Q: What does DFT-r2SCAN give for Sr$_{2}$AgZn in Fm$\bar{3}$m?
A: The unscreened Drude plasma energy is 5.15 eV, the lowest plasmon energy is 6.93 eV, the localised surface plasmon Q factor (−ε$_{1}$/ε$_{2}$) for 633 nm light is 0.72, the α$_{s}$ (opaque sample) is 34 %, the luminous transmittance of a 10 nm thick film is 54 % and the mean imaginary dielectric constant ε₂ due to interband transitions at wavelengths of 800 to 2500 nm is 14.

Task: estimate the DFT-r2SCAN result for ZrAl$_{4}$C$_{4}$ in P$\bar{3}$m1.
Answer: unscreened Drude plasma energy 1.87 eV, minimum principal-axis bare plasma energy ħω_p,min 0.41 eV, lowest plasmon energy 19.99 eV, α$_{s}$ (opaque sample) 71 %, luminous transmittance of a 10 nm thick film 58 % and width of the hyperbolic frequency range 0.31 eV